{"compound": "copper zinc hafnium selenide (Cu₂ZnHfSe₄)", "space_group": "I4̄2m", "method": "DFT-PBEsol", "lowest zone-center optical phonon frequency (negative if imaginary) [cm^-1]": 43.83}
{"compound": "Zr4RuCu", "space_group": "Cmmm", "system": "+1% biaxial strain in the (100) plane", "method": "AM05", "density of states N(E) averaged over approximately EF ± 0.2 eV [states/eV per atom]": 0.646, "strain energy [meV/atom]": 2.128, "mean in-plane stress σ∥ (positive = tensile) [GPa]": 1.931}
{"compound": "Ti2CuZn3", "space_group": "Fmmm", "method": "DFT-r2SCAN", "magnetic polarization J [T]": 0.24, "spin polarization of the density of states at the Fermi level [%]": -3}
{"compound": "lead selenide (Pb₃Se₄)", "space_group": "I2₁2₁2₁", "method": "r2SCAN+rVV10", "D_calc [g/cm^3]": 7.86, "energy relative to competing phases [meV/atom]": 167, "crystal binding energy relative to isolated atoms [eV/atom]": 3.28, "DOS at EF [per eV per atom]": 0.10}
{"compound": "tungsten silicide (WSi)", "space_group": "P4/nmm", "method": "HISS", "computed bandgap energy [eV]": 0.0}
{"compound": "Ga₃BNSb₃", "space_group": "Cm", "method": "DFT-r2SCAN", "D_calc [g/cm^3]": 5.680, "mean NN distance [Å]": 2.142, "cell parameter a [Å]": 12.80, "lattice constant b [Å]": 3.937, "unit cell dimension c [Å]": 7.054, "∠(a, c) of the conventional cell [°]": 99.77}
{"compound": "cesium copper cobalt fluoride (Cs₂Cu₃CoF₁₂)", "space_group": "C2/m", "method": "r2SCAN+U", "Co local moment [μB]": 3.02}
{"compound": "Cd₃HgSe₂Te₂", "space_group": "P3m1", "method": "DFT-HSE06", "E_form [eV/atom]": -0.6}
{"compound": "Li3MgB6C6", "space_group": "P-31m", "system": "spin-orbit: if heavy", "method": "DFT-r2SCAN", "logarithmically averaged phonon energy ħω_log [meV]": 64.8, "r2SCAN London penetration depth λL in the clean limit, including any SOC correction [nm]": 81, "ξ_clean (r²SCAN, incl. spin-orbit coupling correction, if any) [nm]": 8, "superconducting gap variation across the Fermi surface (r2SCAN, SOC-corrected where applicable) [%]": 128, "product λ⟨ω²⟩ of EPC constant and mean square phonon frequency in r2SCAN, with any SOC correction [meV²]": 5841}
{"compound": "EuGa₄ intermetallic", "space_group": "I4/mmm", "method": "DFT-r2SCAN", "computed bandgap energy [eV]": 0.0}
{"compound": "CaLaAgSe3", "space_group": "Cmcm", "method": "r2SCAN+rVV10", "band gap pressure coefficient [meV/GPa]": -22.4, "computed ∂Eg/∂(ln V) [eV]": 1.07, "computed hydrostatic deformation potential of the lowest direct gap (dE/d ln V) [eV]": 0.61, "bulk modulus −V(∂P/∂V) [GPa]": 47.8}
{"compound": "lithium indium gallium selenide (Li₂InGaSe₄)", "space_group": "I4̄", "method": "BEEF-vdW", "computed maximum gap around the Fermi energy [eV]": 1.982, "computed HOMO-LUMO gap [eV]": 1.982}
{"compound": "thallium gadolinium telluride (Tl₉GdTe₆)", "space_group": "I4/m", "method": "r2SCAN+rVV10", "G [GPa]": 16.0, "elastic modulus (E) [GPa]": 40.8, "negative ratio of transverse to axial strain": 0.28, "D_calc [g/cm^3]": 8.83, "bulk modulus −V(∂P/∂V) [GPa]": 30.3, "elastic anisotropy (universal index)": 0.07}
{"compound": "CHKN₂", "space_group": "P2₁2₁2₁", "method": "r2SCAN+rVV10", "electron effective mass along c [m_e]": 0.62, "effective electron mass in the b direction [m_e]": 0.63, "effective mass of electrons along the crystallographic a axis [m_e]": 0.69}
{"compound": "rubidium lanthanum tungsten oxide (RbLaW₂O₈)", "space_group": "C2/m", "system": "N dopant on an O site, on the 4i (0.49, 0, 0.65) site", "method": "r2SCAN with HSE06 band edges", "remark": "further charges may be stable", "emission bandwidth at room temperature for electron capture by a center of charge 0 [eV]": 0.67}
{"compound": "Cd₂YAsO₆", "space_group": "R3", "method": "DFT-HSE06", "D_calc [g/cm^3]": 6.683, "mean NN distance [Å]": 1.951, "cell parameter a [Å]": 5.456, "unit cell dimension c [Å]": 14.01, "⟨d⟩ from the As site to its 6 NNs [Å]": 1.843}